compound & space group & theory & cohesive energy by the RPA [eV per atom] \\
\hline
tetragonal HfTiRh2 & I4/mmm, #139 & the RPA on formation and cohesion (on r²SCAN's orbitals) & 6.35 \\